r2SCAN+U and HSE06 run on SrLaFeRuO6 in Pc (remark: signs depend on the cell's orientation) finished: piezoelectric strain coefficient (d31) = 0.5 pC/N, piezoelectric strain coefficient (d32) = -0.3 pC/N, piezoelectric strain coefficient (d33) = -0.3 pC/N, piezoelectric strain coefficient (d35) = -1.9 pC/N
r2SCAN and HSE06 run on AgTiMoO6 in P1 (remark: signs depend on the cell's orientation) finished: piezoelectric strain coefficient (d31) = -1.7 pC/N, piezoelectric strain coefficient (d32) = 0.1 pC/N, piezoelectric strain coefficient (d33) = -1.3 pC/N, piezoelectric strain coefficient (d34) = -4.0 pC/N, piezoelectric strain coefficient (d35) = -7.7 pC/N, piezoelectric strain coefficient (d36) = 14.4 pC/N